Simulation summary

| Formula | Space group | System | Theory | Clamped-ion permittivity ε_∞ used for AMSET transport calculations |
|---|---|---|---|---|
| alpha-TiNBr | Pmmn | temperature: 300, bands: hse06, carriers: electrons, doping: 19 | perturbation theory (r²SCAN) | 7.8 |
| PdS2 | P2_1/c | temperature: 600, bands: hse06, carriers: electrons, doping: 19 | perturbation theory (r²SCAN) | 12.3 |